Compound  Symmetry  Theory  Volume of the unit cell (Z = 4) [Å³]  Volume per atom [Å³]
Al2Te2S  P4_1, #76  r2SCAN+rVV10  590.4  29.52